First-principles data

| formula | method | remark | result |
|---|---|---|---|
| P-6m2 MoC(10-10) on C2/c MgGeO3(110) | r²SCAN+rVV10 | this method failed a lab check: work of separation | work of separation per unit area 0.773 J/m² |
| CaSe(100) [Fm3̄m] covered by CrN(100) [Fm3̄m] | r²SCAN+rVV10 | - | work of separation per unit area 0.611 J/m²; minimum atom–atom distance between film and substrate 3.19 angstrom; potential step due to the interface dipole 0.437 eV |
| Fd-3m Mg2GeO4(111) on Fdd2 TiP2S6(100) | r²SCAN+rVV10 | - | work of separation per unit area 0.921 J/m²; minimum atom–atom distance between film and substrate 1.59 angstrom; potential step due to the interface dipole 0.728 eV |
| ZnGa₂S₄(100) [I4̄] covered by AlGaN₂(100) [Pmc2₁] [wurtzite (11-20)] | r²SCAN+rVV10 | - | work of separation per unit area 0.495 J/m²; minimum atom–atom distance between film and substrate 2.40 angstrom; potential step due to the interface dipole 0.529 eV |